DFT results

We ran r²SCAN on tetragonal Y5Ir2Pb (I4/mcm) and found that its compression modulus is 64 GPa. We ran AFQMC on zinc-blende SrO (F-43m) and found that its compression modulus is 65 GPa. Experiment gives SrO (halite, Fm-3m) a bulk modulus of 91 GPa (298 K, isothermal). We ran r²SCAN on tetragonal YSc2AlN (P4/mmm) and found that its compression modulus is 106 GPa. When monoclinic GaSb3Se6 (P2_1/m) is calculated with r2SCAN+rVV10, the compression modulus is 23 GPa. When monoclinic MgHgZnCdTe4 (Cm) is calculated with PET-OMat-S (machine-learned potential), the compression modulus is 36 GPa. When rhombohedral Y3Cu2Al7 (R-3m) is calculated with r²SCAN, the compression modulus is 95 GPa. We ran r²SCAN on monoclinic CaAg2GaF8 (P2/m) and found that its compression modulus is 28 GPa. When hexagonal ordered Hf0.25Ti0.75 (P6_3/mmc) is calculated with r²SCAN, the compression modulus is 114 GPa. When tetragonal NdCo2Ge2 (I4/mmm) is calculated with PBEsol, the compression modulus is 135 GPa. We ran PET-MAD-S 1.6 (machine-learned potential) on monoclinic Ti2BiSb (P2_1) and found that its compression modulus is 90 GPa. When orthorhombic SiSe (Cmc2_1) is calculated with r²SCAN, the compression modulus is 22 GPa. We ran r2SCAN+D4 on IrAs3 (Im-3) and found that its compression modulus is 148 GPa. Measurements on IrAs3 (Im-3) find a bulk modulus of 150 GPa (skutterudite). When Hf2GaC (R-3m) is calculated with r²SCAN, the compression modulus is 147 GPa. We ran MACE-MPA-0 (machine-learned potential) on cubic Lu2RuIr (Fm-3m) and found that its compression modulus is 137 GPa. We ran r²SCAN on tetragonal Mg2NiIn8 (P4/mmm) and found that its compression modulus is 52 GPa. We ran r²SCAN on orthorhombic Mg14ZrSn (Amm2) and found that its compression modulus is 46 GPa. When orthorhombic Ti2Rh5Al (Pbam) is calculated with r²SCAN, the compression modulus is 231 GPa. We ran r²SCAN on orthorhombic Hf3BeN (Cmcm) and found that its compression modulus is 159 GPa. When cubic Mn3AlC (Pm-3m) is calculated with r²SCAN, the compression modulus is 116 GPa. We ran r2SCAN+U on monoclinic SrV2O6 (C2/c) and found that its compression modulus is 30 GPa. When tetragonal YCoB4 (I4/mmm) is calculated with r²SCAN, the compression modulus is 203 GPa. When tetragonal Ba4SnP (P4/mmm) is calculated with r²SCAN, the compression modulus is 26 GPa. When rhombohedral Fr4CaP2 (R-3m) is calculated with r²SCAN, the compression modulus is 11 GPa. We ran r2SCAN+U on monoclinic TaWO5 (C2/c) and found that its compression modulus is 226 GPa.